Computed values

HSE predicts that tetragonal Zr₂TaAu₂ (space group #139) has a unit-cell volume of 194.0 Å³ and a number of formula units Z of 2.

HSE gives monoclinic Nb₂VAl₃ (space group #12) a conventional cell volume of 188.8 Å³ and a number of formula units Z of 2.

r²SCAN+U predicts that monoclinic Nd₃Ni₂Sb₃O₁₄ (space group #5) has a unit-cell volume of 561.9 Å³, a number of atoms in the cell of 44 and a volume per atom of 12.77 Å³.

r²SCAN predicts that tetragonal Ca₂NiAl₄Si₂ (space group #139) has a unit cell volume of 335.0 Å³, a number of atoms in the cell of 18 and a volume per atom of 18.61 Å³.

GGA-PBE predicts that orthorhombic In₃AlAs₂P₂ (space group #38) has a unit cell volume of 421.9 Å³ and a number of atoms in the cell of 16.

r²SCAN gives hexagonal TiSnSe₂ (space group #187) a conventional cell volume (4 atoms) of 95.64 Å³.

WC predicts that tetragonal Li₄IClBr₂ (space group #82) has a unit cell volume of 407.6 Å³ and a number of formula units Z of 2.

PET-OMAD-S (machine-learned potential) gives AlB2-type HfB2 (space group P6/mmm) a unit cell volume (Z = 1) of 29.27 Å³ and a volume per atom of 9.757 Å³.

r²SCAN predicts that trigonal Ta₆CN₂ (space group #164) has a conventional cell volume (Z = 1) of 121.5 Å³.

r²SCAN+rVV10 gives θ-CuGa₂ a unit-cell volume of 44.94 Å³, a number of formula units Z of 1 and a volume per atom of 14.98 Å³.

r²SCAN+rVV10 predicts that BaRhBi (space group C2/m) has a unit cell volume (12 atoms) of 354.1 Å³.

SevenNet-l3i5+D3(BJ) (machine-learned potential) gives hexagonal BaGaBO₃Cl₂ (space group #176) a cell volume V (16 atoms) of 268.4 Å³ and a volume per atom of 16.78 Å³.

r²SCAN predicts that orthorhombic Ca₂Pt₂Cd (space group #71) has a cell volume V of 222.7 Å³, a number of atoms in the cell of 10 and a volume per atom of 22.27 Å³.

GGA-PBEsol gives orthorhombic Cu₂CdGeS₂Te₂ (space group #40) a conventional cell volume (32 atoms) of 750.6 Å³.

GGA-PBEsol gives cubic Na₂SnCl₆ (space group #225) a volume of the conventional unit cell (Z = 4) of 924.4 Å³.

PET-OMAD-S (machine-learned potential) gives orthorhombic V₂O₅ (space group #59) (remark: doubtful: it relaxed to a cell whose proportions differ from the given one's by over 8%) a volume of the unit cell (Z = 2) of 179.8 Å³ and a volume per atom of 12.84 Å³.